Calculated properties

With DFT-PBEsol, we obtain for Al3Ga2N6Sc (No. 8) a unit cell volume (24 atoms) of 272.6 Å³ and a volume per atom of 11.36 Å³.
With DFT-HSE06, we obtain for CaMg3O4 (No. 65) a unit cell volume (Z = 2) of 167.0 Å³.